LDA gives fluorite CeO$_2$ a unit cell volume of 154.2 Å³, a number of formula units Z of 4 and a volume per atom of 12.85 Å³.
r²SCAN+rVV10 gives iridarsenite (IrAs$_2$) a unit cell volume (Z = 4) of 209.8 Å³.
MACE-MPA-0 (machine-learned potential) gives SnPbGe2Si16 (Pm) a unit cell volume (Z = 1) of 445.2 Å³.
r²SCAN gives Ba$_2$CuReN$_4$ (P2$_1$/m) a unit cell volume of 279.2 Å³, a number of formula units Z of 2 and a volume per atom of 17.45 Å³.